Ba2FeNbO6 (Fm-3m) / PBE+U / magnetic moment per formula unit 0.00 μB
vanadium palladium silicide (VPdSi) (Pnma) / AM05 / magnetic moment per formula unit 0.34 μB
Eu2Be2GeO7 (P-421m) / r2SCAN / magnetic moment per formula unit 0.00 μB
BaSr (P-6m2) / r2SCAN / magnetic moment per formula unit 0.05 μB